Computed values

[r²SCAN+rVV10] KTl₃V₂Sb₂O₁₂ (space group Pm, monoclinic): unit-cell volume = 331.6 Å³, number of formula units Z = 1
[revPBE+D3] AgIO₃ (space group Pca2₁, orthorhombic): unit-cell volume = 622.0 Å³, number of atoms in the cell = 40
[GGA-PBEsol] C15 HfV₂ (space group Fd-3m, cubic): unit-cell volume (Z = 8) = 375.6 Å³
[GGA-PBEsol] FeNiSi₄ (space group P4/mmm, tetragonal): unit-cell volume (6 atoms) = 76.44 Å³